Computed values

At the PBEsol level, Al₄CuO₈Zn (space group F-43m) (remark: another spin order may be lower) shows a magnetic moment per formula unit of 1.00 μB.

According to r2SCAN+rVV10, As₄CdIn₂Si (space group I-42m) has a magnetic moment of 0.00 μB per formula unit.